According to DFT-LDA, CsNiI3 (P63/mmc) has a magnetic moment of 0.00 μB per formula unit. According to r2SCAN+rVV10, Li9Mn2P4Cl (I4/m) has a magnetic moment of 0.00 μB per formula unit. At the r2SCAN+rVV10 level, K3Ce2HfSe6 (C2/m) shows a magnetic moment of 0.00 μB per formula unit. According to r²SCAN, YMnGa (Amm2) has a magnetic moment of 1.00 μB per formula unit. According to GGA-PBE, TiMn (Pm-3m) has a magnetic moment of 0.71 μB per formula unit. At the r²SCAN level, Ti3Co6Ni2Pt (C2/m) (remark: doubtful; another spin order may be lower) shows a magnetic moment of 5.49 μB per formula unit. According to r2SCAN+rVV10, Mo4O11 (R-3m) (remark: the magnetic order is undecided) has a magnetic moment of 0.62 μB per formula unit. According to r²SCAN, U4C3As2 (C2/m) has a magnetic moment of 0.00 μB per formula unit.